Computed values

According to GGA-PBEsol, monoclinic Ag2PbGeS4 (C2/m, no. 12) has a unit cell volume of 313.0 Å³ and a number of atoms in the cell of 16. According to SevenNet-0 (machine-learned potential), tetragonal NbRu2Al (P4/mmm, no. 123) has a volume of the conventional unit cell (4 atoms) of 59.20 Å³ and a volume per atom of 14.80 Å³. At the r²SCAN-L level, hexagonal Mg2LaZn3 (P6/mmm, no. 191) shows a cell volume V of 121.3 Å³ and a number of atoms in the cell of 6. According to SevenNet-0 (machine-learned potential), tetragonal AlTaO4 (P-4m2, no. 115) has a volume of the unit cell (6 atoms) of 59.81 Å³. According to GGA-PBEsol, Mo2Ti3Hf2N7 (R3m) has a conventional cell volume (hexagonal axes) of 422.1 Å³ and a number of formula units Z of 3. At the PET-OMat-S (machine-learned potential) level, Sc4CPb2 (I4/mmm) shows a volume of the conventional unit cell of 306.7 Å³, a number of atoms in the cell of 14 and a volume per atom of 21.91 Å³. According to r²SCAN, hexagonal Ca3AuIn3Si2 (P-62m, no. 189) has a conventional cell volume (9 atoms) of 208.0 Å³. According to MACE-MPA-0+D3(BJ) (machine-learned potential), tetragonal NaSbO3 (P4/mbm, no. 127) has a cell volume (10 atoms) of 116.7 Å³. According to r²SCAN, cubic TiRh2Ga (Fm-3m, no. 225) has a unit cell volume of 225.6 Å³ and a number of formula units Z of 4. At the CHGNet 0.3.0 (machine-learned potential) level, tetragonal Pt2Ni3 (I4/mmm, no. 139) shows a cell volume V of 128.6 Å³, a number of atoms in the cell of 10 and a volume per atom of 12.86 Å³. According to MACE-MPA-0 (machine-learned potential), cubic Ba2PbHfO6 (Fm-3m, no. 225) has a unit cell volume (Z = 4) of 623.1 Å³. At the GGA-PBE level, CuInSnO4 (Pmc21) shows a volume of the conventional unit cell of 183.8 Å³ and a number of formula units Z of 2.